DFT results

tetragonal Ca₂AgAl₇ intermetallic (P-4m2) / r²SCAN / worst-axis ρ0λ: 123 ×10⁻¹⁶ Ω m²
alpha-Al₂O₃, on the r2SCAN structure / HSE06 / calculated bandgap energy: 8.10 eV; vs experiment: band gap 8.8 eV (α (sapphire))
tetragonal magnesium cobalt fluoride MgCoF₄ (I4₁md), at 300 K / r2SCAN+U / median mean free path of heat-carrying phonons: 23 nm / median speed of heat-carrying phonons: 3.2 km/s / median phonon scattering time for heat-carrying modes: 6.2 ps
monoclinic Sc₆SbAs₂Se₃ (C2/m) / r²SCAN / mean atomic volume: 21.2 A^3/atom
LaSc2Rh (P4/mmm) / r²SCAN / Fermi-level density of states: 1.10 per eV per atom
orthorhombic SbSeBr (Pnma) / r2SCAN+rVV10 / electron effective mass along the b axis: 0.24 m_e / me* along c: 0.43 m_e / electron effective mass me* along the a direction: 0.69 m_e
monoclinic hafnium tin oxide Hf₃SnO₈ (P2), native tin interstitial (Snᵢ) / r2SCAN with HSE06 band edges (remark: further charges may be stable) / luminescence band width at room temperature for capture of a hole by the defect with charge +2: 0.71 eV
tetragonal Sr₂Pt₃Ga₄Sn intermetallic (P-4m2), substitutional potassium on the strontium site (K_Sr), 1 in 8 / HSE06 (remark: doubtful) / substitution energy: 1.87 eV
tetragonal Rh₂PtIn intermetallic (I4/mmm), neutral indium-on-platinum antisite (In_Pt), 32-atom cell / vdW-DF-cx / average DOS within approximately ±0.4 eV of the Fermi level: 0.986 states/eV per atom
orthorhombic ClO₂ (Pbca) / r2SCAN+rVV10 / b-axis hole effective mass: 1.8 m_e / mh* along c: 2.2 m_e / a-axis hole mass mh,a: 4.1 m_e
bandylite (Cu[B(OH)₄]Cl) / r2SCAN+U / average net Bader charge per Cu atom: 1.31 e / average net Bader charge per H atom: 0.62 e / average net Bader charge per B atom: 2.45 e / average net Bader charge per O atom: -1.37 e / average net Bader charge per Cl atom: -0.74 e
hexagonal strontium beryllium oxide SrBe₃O₄ (P-62c) / r²SCAN / highest polar LO phonon frequency: 1109 1/cm
monoclinic Zn₃S₂Se (Pm), neutral missing sulfur atom (v_S) (site 1 of 4), 24-atom cell, from the pure elements / HSE06 (remark: doubtful: it includes the strain energy of another functional's geometry) / formation energy E_f: 3.97 eV
monoclinic strontium aluminum chloride SrAl₂Cl₈ (P2/c) / r2SCAN+rVV10 / calculated bandgap energy: 5.97 eV
MoCo (P4/mmm), -1% biaxial strain in the (001) plane / PET-OMat-S (machine-learned potential) / lowest q = 0 optical phonon frequency ν_opt (minus sign if imaginary): 180.5 1/cm
orthorhombic rubidium lithium uranium selenide RbLiUSe₃ (Cmcm) / r2SCAN+rVV10 / maximum spin moment within an atomic sphere: 1.99 μB
tetragonal Ta₃Nb₄W intermetallic (P4/mmm) / r²SCAN / N(EF) including spin-orbit coupling: 1.19 per eV per atom / SOC-corrected cohesive energy: 6.94 eV per atom
SiO₂(001) (I-42d) on a cubic RbCaF₃(100) substrate / r2SCAN+rVV10 / smallest cross-interface atomic separation: 1.61 angstrom
monoclinic potassium sodium indium bromide K₃Na₂InBr₆ (C2/m) / HSE06 / calculated minimum direct energy gap: 3.82 eV / calculated band-gap energy (incl. SOC): 3.78 eV
orthorhombic zirconium boride ZrB (Cmcm) / r2SCAN-L / E_form: -0.69 eV per atom
orthorhombic titanium tungsten oxide Ti₃W₂O₁₂ (Pbcn) / r²SCAN / modulus of rigidity: 31.6 GPa / elastic modulus (E): 80.9 GPa / Poisson's ratio: 0.28 / crystallographic density Dx: 4.18 g/cm³ / B: 56.8 GPa / universal anisotropy: 0.49
monoclinic Mg₂SnSiN₄ (Cm), 1 + 1 superlattice / DSH / calculated bandgap energy: 3.18 eV
orthorhombic strontium cerium silver selenide SrCeAgSe₃ (Cmcm) / HSE06 / calculated bandgap energy: 2.32 eV
monoclinic Ca₈PdAu₂ intermetallic (C2/m) / r²SCAN / interband ε2 at 3 eV: 2.1 / interband ε2 at 5 eV: 3.1